hybrid DFT (HSE06) gives Li3RhH6 in Pnma a theoretical direct band gap of 3.90 eV and a theoretical energy gap including spin-orbit interaction of 3.50 eV.